{"compound": "Ag4SbSe5", "space_group": "I4/m, #87", "method": "G0W0 from r2SCAN", "hot-electron lifetime at 2 eV (G0W0) [fs]": 14.3, "electron inelastic mean free path λ at 2 eV in the G0W0 approximation [nm]": 11.1, "electron inelastic mean free path λ at 5 eV in the G0W0 approximation [nm]": 1.4, "inelastic lifetime τ of 2 eV holes in the G0W0 approximation [fs]": 2.9, "inelastic scattering length of holes at 2 eV in the G0W0 approximation [nm]": 1.2}